First-principles data

We ran r²SCAN on IrYSi (#14) and found that its DOS at the Fermi level is 0.28 per eV per atom. When ScPd₂O₄ (#88) is calculated with r²SCAN, the ΔEf is -1.72 eV/atom. When Sn3Ge12Pb (P3m1) (+1% uniaxial strain along [11-20]) is calculated with PBEsol, the theoretical energy gap is 0.00 eV. We ran r²SCAN on NbTi₂N (#166) and found that its σ_abs/V for a small spherical nanoparticle in water at λ = 400–700 nm is 13 μm²/μm³ and its σ_abs/V for a small spherical nanoparticle in water at λ = 700–1350 nm is 5.3 μm²/μm³. We ran r²SCAN on GaAl2NP2 (Cm) and found that its hole effective mass mh* harmonically averaged over directions is 0.466 m_0. We ran LDA on MgSe₂ (#166) and found that its DOS near EF (about ±0.2 eV) is 0.120 states/eV per atom. We ran r²SCAN on MgY₅Se₆ (#12) and found that its free-carrier plasma energy without interband screening is 3.41 eV, its lowest bare plasma energy over all polarisations is 2.92 eV, its first (lowest) plasmon energy is 2.54 eV, its optical transparency window width ΔE above the plasmon is 0.00 eV, its localised surface plasmon Q factor (−ε1/ε2) for 633 nm light is 1.7 and its αs (opaque sample) is 39 %. We ran r²SCAN on (Be,Li)Ox-inserted amorphous SiO₂/HfO₂ (inserted cations: 50% Be, 50% Li) (remark: a learned potential made the glass) and found that its ΔVth is -0.491 V, its added thickness is 1.05 Å and its energy difference ΔE per cation relative to the parent oxide crystal is -0.126 eV. When 2H-MoSeS (P63mc) is calculated with r²SCAN and r²SCAN+rVV10 (remark: signs depend on the cell's orientation), the r33 (electronic contribution) is 4.71 pm/V, the r51 (electronic contribution) is 0.14 pm/V and the r13 (electronic contribution) is 0.06 pm/V. We ran r²SCAN on Bi₂In₂Au₂Rh (#12) and found that its free-carrier plasma energy without interband screening is 4.43 eV, its lowest bare plasma energy over all polarisations is 3.72 eV, its first (lowest) plasmon energy is 10.30 eV, its localised surface plasmon Q factor (−ε1/ε2) for 633 nm light is 0.18, its αs (opaque sample) is 34 % and its T_vis of a 10 nm film is 17 %. We ran r²SCAN on CrMn₂Tl₃Se₆ (#12) and found that its 6s orbital population per Tl atom (occupied states) is 1.8, its Tl 6s-band center vs. EF (occupied states) is -5.13 eV, its 6p orbital population per Tl atom (occupied states) is 1.1, its 3d orbital population per Mn atom (occupied states) is 5.3, its Mn 3d-band center vs. EF (occupied states) is -3.41 eV and its 3d orbital population per Cr atom (occupied states) is 4.7. When mobile electrons in AlInS₃ (#36) is calculated with HSE06 with spin–orbit coupling, the maximum power factor divided by relaxation time at 300 K with a Seebeck coefficient magnitude of at least 100 μV/K is 2.2 ×10¹⁰ W/(m K² s). We ran r²SCAN on AgSc₃S (#62) and found that its color coordinate L* is 71, its colour parameter a* is 4, its yellowness (b*) is 7 and its C* value in CIELAB color space is 8. When the nitrogen-silicon pair (N_O–Si_La) in A-La₂O₃ is calculated with r²SCAN (remark: N_O–Si_La(+5) may not be converged), the metastable transition level ε(5+/4+) measured from the VBM is 1.04 eV. We ran r²SCAN+rVV10 on a PrCd (110)/Bi₂O₂Se (103) stack (remark: this method failed a lab check: work of separation) and found that its work of separation W_sep is 2.08 J m⁻². When C₃H₄N₂O₂ (#15) is calculated with r²SCAN+rVV10, the energy above the convex hull is 94 meV per atom, the atomization energy per atom is 4.87 eV/atom and the theoretical density is 1.79 g cm⁻³.